tetragonal strontium nickel platinum antimonide (Sr2NiPt3Sb4) (P-4m2, No. 115) | r2SCAN | E_hull 42 meV/atom | cohesive energy 4.32 eV/atom | DOS at the Fermi level 0.55 per eV per atom | bare Sommerfeld coefficient 12.9 mJ/(mol K²) | crystal density 9.48 g/cm^3 | ΔHf (incl. SOC) -0.751 eV/atom